C17H13F4NO in P-1 by r2SCAN+rVV10 -> average Bader volume per C atom 9.2 Å³, average Bader volume per H atom 6.2 Å³, average Bader volume per O atom 12.6 Å³, average Bader volume per N atom 14.3 Å³, average Bader volume per F atom 15.3 Å³
La2Ni4In5 in Fmmm by r²SCAN -> 450 nm reflectance 53 %, 550 nm reflectance 50 %, 633 nm reflectance 53 %, 650 nm reflectance 54 %
beta-Ga2O3 in C2/m, C on O's site next to Ti on Ga's site by r²SCAN (remark: the host may rearrange around C_O–Ti_Ga(+5); C_O–Ti_Ga(+5) may not be converged) -> metastable (+5/+4) defect level above the top of the valence band 0.93 eV
Pnma PtGe(011) on Cmcm Ta3N5(001) by r2SCAN+rVV10 with HSE06 band edges (remark: this method failed a lab check: a barrier's change between two metals on one substrate) -> Schottky barrier height for electrons 0.33 eV, Schottky barrier height for holes 1.91 eV
CuZn2(AsO4)2 in P-1, at 300 K by r²SCAN -> ω at 50% κ_ph accumulation 58 cm⁻¹, ω at 90% κ_ph accumulation 158 cm⁻¹
BaPtAs2 in P2/m by r2SCAN+rVV10 -> Im ε_inter at ħω = 3 eV 9.3, Im ε_inter at ħω = 5 eV 9.6
TiZr3S4Se4 in P3m1, under an applied pressure of 1 GPa by r2SCAN+D3(BJ) -> a-axis length 3.651 Å, lattice parameter c 23.39 Å, density 4.708 g/cm^3, average nearest-neighbor distance 2.587 Å, mean bond length between the Zr site and its 6 nearest neighbours 2.625 Å
orthorhombic carnegieite NaAlSiO4, aluminum-on-sodium antisite, Wyckoff position 4a (0.02, 0.05, 0) by r2SCAN with HSE06 band edges (remark: further charges may be stable) -> number of unpaired spins in charge state +2 0.00, number of unpaired spins in charge state +1 1, number of unpaired spins in charge state 0 0.00
Sr(BrO3)2 in Cc by r²SCAN -> E_hull 98 meV atom⁻¹, cohesive energy (E_coh) 3.12 eV per atom, density 3.97 g/cm^3
CaCN2 in R-3m, interstitial nitrogen by HSE06 -> (-2/-3) defect level above the top of the valence band 4.06 eV, (-2/-3) defect level below the bottom of the conduction band 0.76 eV
LiAl5Se8 in P-42m by r2SCAN+rVV10 shifted to the HSE06 gap -> threshold energy for direct absorption of 1 per micrometer 3.21 eV, calculated absorption threshold measured from the band-gap energy 0.49 eV, threshold energy for direct absorption of 10 per micrometer 4.47 eV, direct absorption coefficient at 589 nm 0.00 per μm, theoretical maximum power conversion efficiency of a 0.5 μm thick solar cell from direct absorption 2.3 %
Ba6BiSe2I3 in C2/m by r2SCAN+rVV10 -> zz component of the Bi electric-field-gradient tensor in its principal axis system 6.97 ×10²¹ V/m², η_Q(Bi) 0.06, absolute value of the nuclear quadrupole coupling constant of bismuth 71.2 MHz, highest nuclear quadrupole resonance frequency of bismuth 11.9 MHz, zz component of the Se electric-field-gradient tensor in its principal axis system 2.09 ×10²¹ V/m², η_Q(Se) 0.06
Tl2AuSn3S8 in R3m by r2SCAN+rVV10 -> volume magnetization μ_0M 0.022 T, spin polarization at the Fermi level 22 %
Rh4SiP in R-3m by GGA-PBEsol -> volume per atom 14.0 Å³/atom
LaRh5SnP2 in P4/mmm by r²SCAN -> Im ε_inter at ħω = 0.5 eV 27, Im ε_inter at ħω = 0.75 eV 35, Im ε_inter at ħω = 1 eV 28, Im ε_inter at ħω = 1.25 eV 23, Im ε_inter at ħω = 1.5 eV 20, Im ε_inter at ħω = 2 eV 17
Mn2Al in Cmcm by r²SCAN -> slope of ln(magnetic moment) vs. ln(volume) 1.04, K 73.1 GPa
Cu2MgO4 in I4_1/a, (211) face by r²SCAN -> WF 6.12 eV
RuAl(110) on top of BeO(10−10) (wurtzite type) by r2SCAN+rVV10 -> interfacial distance 2.26 Å
Sc4Tc3Ni in Im-3m, spin-orbit: if heavy by anisotropic Eliashberg theory in r2SCAN -> anisotropic Migdal–Eliashberg critical temperature T_c (r²SCAN, SOC-corrected where applicable) 13.7 K
Rb2HgSnTe4 in I-42m by r2SCAN+rVV10 -> shear modulus of elasticity 11.8 GPa, Young's modulus of elasticity 29.5 GPa, Poisson's ratio 0.25, density 5.80 g/cm^3, K 19.9 GPa, universal elastic anisotropy (A_U) 0.20
RuOsTe4 in P2/m, (110) face, 12.8 Å thick film by LDA -> surface ionization potential 4.70 eV
monolayer antimonene on Sn(100) by r2SCAN+rVV10 with HSE06 band edges (remark: this method failed a lab check: a barrier's change between two contacts, against spectra) -> Schottky barrier height for electrons 0.72 eV, Schottky barrier height for holes 0.75 eV
PdPtH6 in R-3, -0.8% (10-10) biaxial strain by HSE06 (remark: without LO-TO splitting) -> highest optical phonon frequency at Γ 2111 cm⁻¹
Ca3AlN3 in P21/c by r²SCAN -> E_hull 0.0 meV atom⁻¹, cohesive energy (E_coh) 4.67 eV per atom, density 3.09 g/cm^3 [observed: density = 2.993 g/cm³ (monoclinic, single crystal, calculated from X-ray cell)]